First-principles data

formula; symmetry; method; computed band gap [eV]
LaAsO; P21/m; r2SCAN+rVV10; 0.00